HfSn2Se6 (R-3), sheet, 2 layers by rVV10 => cleavage energy 0.38 J m⁻²
monoclinic gold niobium sulfide (AuNbS3) (#11), 2D form, 1-layer by rVV10 => cleavage energy 0.46 J m⁻²
monoclinic ordered HfS1.5Se0.5 (#11), 2D form, 2-layer by rVV10 => cleavage energy 0.38 J m⁻²
monoclinic VTeSe4 (#12), 2D form, 1-layer by rVV10 => cleavage energy 0.40 J m⁻²
ScSiSe3 (R-3), sheet, 2 layers by MACE-MPA-0+D3(BJ) (machine-learned potential) => cleavage energy 0.36 J m⁻²
rhombohedral Sc2CF2 (#166), 2D form, 3-layer by SevenNet-l3i5+D3(BJ) (machine-learned potential) => cleavage energy 0.69 J m⁻²
rhombohedral copper tin chloride (Cu2SnCl6) (#146), 2D form, 1-layer by r2SCAN+D3(BJ) => cleavage energy 0.26 J m⁻²
orthorhombic WMoS2Se2 (#26), 2D form, 1-layer by r2SCAN+rVV10 => cleavage energy 0.35 J m⁻²
rhombohedral scandium(III) selenide (#166), 2D form, 1-layer by rVV10 => cleavage energy 0.36 J m⁻²
monoclinic hafnium zirconium titanium sulfide (Hf2ZrTi2S10) (#12), 2D form, 2-layer by SevenNet-0+D3(BJ) (machine-learned potential) => cleavage energy 0.46 J m⁻²
monoclinic hafnium niobium sulfide (Hf4NbS10) (#12), 2D form, 1-layer by rVV10 => cleavage energy 0.39 J m⁻²
orthorhombic diphosphorus trisulfide (#31), 2D form, 1-layer by r2SCAN+D3(BJ) => cleavage energy 0.21 J m⁻²
Al3B5N5P3 (Cm), sheet, 1 layer by rVV10 => cleavage energy 0.47 J m⁻²
orthorhombic ordered GeS0.5Se0.5 (#26), 2D form, 2-layer by rev-vdW-DF2 => cleavage energy 0.51 J m⁻²
monoclinic Sb6Se2Te7 (#8), 2D form, 1-layer by HSE06+D3 => cleavage energy 0.25 J m⁻²
monoclinic PtS2Cl2 (#12), 2D form, 1-layer by SevenNet-l3i5+D3(BJ) (machine-learned potential) => cleavage energy 0.23 J m⁻²
trigonal ordered InTe0.5Se0.5 (#164), 2D form, 2-layer by LDA => cleavage energy 0.17 J m⁻²
monoclinic W2Mo3S5Se5 (#8), 2D form, 1-layer by r2SCAN+rVV10 => cleavage energy 0.36 J m⁻²
monoclinic Hf3S2Se3Te (#8), 2D form, 1-layer by rVV10 => cleavage energy 0.35 J m⁻²
AuHS (Aem2), sheet, 3 layers by HSE06+D3 => cleavage energy 0.35 J m⁻²
monoclinic cobalt trichloride (#12), 2D form, 2-layer by r2SCAN+rVV10 => cleavage energy 0.25 J m⁻²
rhombohedral manganese disulfide (#166), 2D form, 2-layer by r2SCAN+rVV10 => cleavage energy 0.22 J m⁻²
rhombohedral tantalum vanadium molybdenum oxide (TaVMo2O11) (#160), 2D form, 2-layer by rev-vdW-DF2 => cleavage energy 0.44 J m⁻²
WMoSTe3 (P21/m), sheet, 1 layer by r2SCAN+rVV10 => cleavage energy 0.34 J m⁻²
monoclinic SnPt2S2Se4 (#12), 2D form, 1-layer by HSE06+D3 => cleavage energy 0.28 J m⁻²
tetragonal Ca2FeO3Br (#129), 2D form, 2-layer by r2SCAN+rVV10 (remark: not the ground state) => cleavage energy 0.30 J m⁻²
monoclinic molybdenum vanadium telluride (MoVTe4) (#8), 2D form, 3-layer by rVV10 => cleavage energy 0.57 J m⁻²
USbAsO6 (Cm), sheet, 1 layer by r2SCAN+D3(BJ) => cleavage energy 0.54 J m⁻²
Bi2In2Sb2Te9 (C2/m), sheet, 1 layer by rVV10 => cleavage energy 0.44 J m⁻²
rhombohedral strontium thallium oxide (SrTl2O2) (#166), 2D form, 2-layer by rVV10 => cleavage energy 0.45 J m⁻²
rhombohedral hafnium zirconium tantalum selenide (HfZrTaSe6) (#146), 2D form, 1-layer by r2SCAN+D3(BJ) => cleavage energy 0.38 J m⁻²
monoclinic BiSb3Se4Te2 (#8), 2D form, 2-layer by r2SCAN+D3(BJ)-ATM => cleavage energy 0.25 J m⁻²